Formula & Space group & Case & Theory & Result \\
\hline
Ba8Fe8O21 & P1 & - & r²SCAN+U & elastic modulus c$_{44}$ 47.9 GPa; elastic modulus c$_{55}$ 36.5 GPa; elastic modulus c$_{66}$ 59.9 GPa; elastic modulus c$_{14}$ -17.9 GPa; elastic modulus c$_{15}$ -3.0 GPa; elastic modulus c$_{16}$ 1.3 GPa \\
Ba5Mo2O10 & Cc & - & r²SCAN+U & elastic modulus c$_{44}$ 28.5 GPa; elastic modulus c$_{55}$ 28.2 GPa; elastic modulus c$_{66}$ 27.6 GPa; elastic modulus c$_{15}$ 9.0 GPa; elastic modulus c$_{25}$ -0.1 GPa; elastic modulus c$_{35}$ 7.6 GPa \\
Cu$_{2}$InAlSe$_{2}$S$_{2}$ & C2, No. 5 & for T = 300 K & r²SCAN & frequency below which phonons contribute 50% of κ$_{L}$ in 100 nm grains 43 cm⁻¹; frequency below which phonons contribute 90% of κ$_{L}$ in 100 nm grains 76 cm⁻¹ \\
CmI$_{3}$ & R-3, No. 148 & - & r²SCAN+rVV10 & zz component of the I electric-field-gradient tensor in its principal axis system -14.2 ×10²¹ V/m²; I quadrupolar asymmetry parameter η$_{Q}$ 0.04; abs(C$_{Q}$) for I 237 MHz; highest ν$_{NQR}$(I) 71.1 MHz \\